Computed values

crystal  space group  theory  remark  result
CaMn2P2  P-3m1  DFT-r2SCAN  other calculations of this phase find no net moment  magnetic moment 5.97 μB/formula unit
La2Zn2SbAsO2  P4mm  DFT-HSE06  -  magnetic moment per formula unit 0.00 μB
La2AgIn3  Pmm2  DFT-r2SCAN  -  magnetic moment 0.43 μB per formula unit
PbP2S6  Fdd2  r²SCAN+rVV10  -  net moment 0.00 μB/formula unit
Cs2KMnO4  P2_1/m  DFT-r2SCAN  -  total magnetic moment per formula unit 0.00 μB
Cu2Mn2AsSb  P4mm  DFT-r2SCAN  -  magnetic moment 0.13 μB/formula unit
RbCuFeF7  Amm2  r²SCAN+U  -  total magnetic moment 0.00 μB/formula unit
CaCu6Ge2  P4/mmm  DFT-r2SCAN  -  net magnetic moment 0.00 μB/formula unit
Sr3FeOsO7  I4mm  r²SCAN+U  -  net moment per formula unit 0.00 μB
TiCr2Sn6  C222  DFT-PBE  doubtful; another spin order may be lower  magnetic moment 4.85 μB per formula unit
Ca2Ga2O5  Pbca  DFT-r2SCAN  -  net magnetic moment 0.00 μB per formula unit
Sc2Hf3N5  C2/m  DFT-r2SCAN  -  net moment 0.00 μB/formula unit